First-principles data

According to r2SCAN, Ba₂MgB₆O₁₂ (space group P3̄m1, #164) has a unit-cell volume of 256.0 Å³ and a number of formula units Z of 1.
According to rev-vdW-DF2, cesium silver bismuth chloride double perovskite (space group Fm3̄m, #225) has a unit-cell volume (Z = 4) of 1250 Å³.
According to r2SCAN, Hf₂Ni₂Sn (space group P4₂/mnm, #136) has a unit-cell volume of 332.2 Å³, a number of atoms in the cell of 20 and a volume per atom of 16.61 Å³.
At the r2SCAN level, W₂Tc₃Al (space group P4/mmm, #123) shows a unit-cell volume of 88.62 Å³ and a number of atoms in the cell of 6.